## Ga4AlP5 (space group R3m)
DFT (r2SCAN) results
unit cell volume (hexagonal axes): 608.3 Å³
number of formula units Z: 3
volume per atom: 20.28 Å³

## rhombohedral magnesium carbonate (MgCO<sub>3</sub>) (space group R32)
DFT (r2SCAN) results
unit cell volume (hexagonal axes, 15 atoms): 145.2 Å³

## monoclinic In<sub>3</sub>Ga<sub>3</sub>As<sub>5</sub>P (space group Cm)
MACE-MPA-0 (machine-learned potential) results
unit cell volume (Z = 2): 630.2 Å³
volume per atom: 26.26 Å³

## monazite-type calcium selenate
r2SCAN+rVV10 results
unit cell volume (Z = 4): 308.9 Å³

## dhcp copper
DFT (PBE) results
unit cell volume: 48.10 Å³
number of atoms in the cell: 4

## trigonal In<sub>2</sub>Te (space group P-3m1)
DFT (PBEsol) results
unit cell volume (Z = 1): 89.13 Å³

## TiSi2N4 (space group C2/m)
DFT (r2SCAN) results
unit cell volume: 326.5 Å³
number of atoms in the cell: 28

## cubic Ca<sub>2</sub>AuAs (space group Fm-3m)
DFT (PBEsol) results
unit cell volume: 364.5 Å³
number of formula units Z: 4

## monoclinic VPO<sub>4</sub>·H<sub>2</sub>O (space group C2/c)
DFT (r2SCAN) results
unit cell volume: 349.6 Å³
number of atoms in the cell: 36
volume per atom: 9.710 Å³

## orthorhombic BaLaGe<sub>2</sub> (space group Cmcm)
PET-OMat-S (machine-learned potential) results
unit cell volume: 488.4 Å³
number of atoms in the cell: 16

## Ba2MgAg3 (space group Fmmm)
DFT (r2SCAN) results
unit cell volume (48 atoms): 1505 Å³

## cubic Ra<sub>3</sub>Bi<sub>4</sub>O<sub>12</sub> (space group Im-3m)
DFT (r2SCAN) results
unit cell volume: 641.8 Å³
number of atoms in the cell: 38

## Zr3S4Te2 (space group P3m1)
r2SCAN+D3(BJ) results
unit cell volume: 228.1 Å³
number of formula units Z: 1
volume per atom: 25.35 Å³

## SrCaAl2O6 (space group P4/mmm)
PET-OMat-S (machine-learned potential) results
unit cell volume: 109.5 Å³
number of atoms in the cell: 10

## orthorhombic Pb<sub>2</sub>(VO)<sub>3</sub>(SeO<sub>3</sub>)<sub>5</sub> (space group Pnma)
DFT (PBE) results
unit cell volume: 1763 Å³
number of formula units Z: 4

## monoclinic Si<sub>6</sub>GeSn<sub>5</sub> (space group Cm)
PET-OMat-S (machine-learned potential) results
unit cell volume (24 atoms): 689.5 Å³
volume per atom: 28.73 Å³

## WC-type niobium nitride (space group P-6m2)
optB88-vdW results
unit cell volume (Z = 1): 22.18 Å³

## rhombohedral Ge<sub>3</sub>Te<sub>4</sub> (space group R-3m)
rev-vdW-DF2 results
unit cell volume (hexagonal axes, 21 atoms): 578.8 Å³

## trigonal Zn<sub>2</sub>HgSTe<sub>2</sub> (space group P3m1)
RPBE results
unit cell volume: 179.5 Å³
number of formula units Z: 1

## orthorhombic Mg<sub>2</sub>CdTe<sub>2</sub>Se (space group Cmc2<sub>1</sub>)
PET-OMAD-S (machine-learned potential) results
unit cell volume: 750.5 Å³
number of atoms in the cell: 24
volume per atom: 31.27 Å³

## tetragonal LaAgAl<sub>3</sub> (space group I4mm)
PET-MAD-S 1.6 (machine-learned potential) results
unit cell volume: 209.2 Å³
number of atoms in the cell: 10

## hexagonal Mo<sub>5</sub>SiP<sub>4</sub> (space group P-6m2)
DFT (r2SCAN) results
unit cell volume: 145.0 Å³
number of formula units Z: 1

## monoclinic RuNiGeSi (space group P2<sub>1</sub>)
DFT (r2SCAN) results
unit cell volume (8 atoms): 102.0 Å³

## rhombohedral antimony telluride
r2SCAN+rVV10 results
unit cell volume (hexagonal axes): 492.6 Å³
number of formula units Z: 3

## LiNi3FeO5 (space group Cm)
r2SCAN+U results
unit cell volume (20 atoms): 181.8 Å³

## cubic MnIrCoAl (space group F-43m)
DFT (PBEsol) results
unit cell volume (16 atoms): 198.6 Å³

## cesium silver bismuth chloride double perovskite
DFT (r2SCAN) results
unit cell volume: 1265 Å³
number of atoms in the cell: 40

## RbHgZnF6 (space group P42/mmc)
DFT (r2SCAN) results
unit cell volume: 292.1 Å³
number of atoms in the cell: 18

## face-centered cubic gold
TPSS results
unit cell volume (4 atoms): 69.81 Å³
volume per atom: 17.45 Å³

## tetragonal Fr<sub>2</sub>AgNiF<sub>6</sub> (space group I4/mmm)
r2SCAN+U results
unit cell volume (20 atoms): 346.6 Å³
volume per atom: 17.33 Å³

## Ti2CoCu (space group P4/mmm)
DFT (r2SCAN) results
unit cell volume: 55.56 Å³
number of atoms in the cell: 4

## orthorhombic Hf<sub>4</sub>N<sub>4</sub>At<sub>3</sub>Br (space group Fmm2)
rVV10 results
unit cell volume: 1186 Å³
number of formula units Z: 4